stannite CuZn2InS4(1 1 0) surface (space group I-42m), outermost layer S, subsurface 2 Zn, from the bulk band edges | HSE06 | surface electron affinity: 4.2 eV
Hg3Te2S (space group Cmc21) | r2SCAN with spin–orbit coupling (remark: The undoped crystal's own electrons and holes change the coefficient by 10 μV/K or more up to 10¹⁹ per cm³ at 300 K, up to 10²⁰ at 600 K and up to 10²⁰ at 900 K, and the second set's often at heavier doping and lower temperature too. Those values, of which some even have their sign reversed, hang on the gap, and on giving electrons and holes the same relaxation time. r2SCAN usually makes a gap too narrow) | undoped Seebeck coefficient (300 K): -82 μV/K | undoped Seebeck coefficient (600 K): -76 μV/K | undoped Seebeck coefficient (900 K): -72 μV/K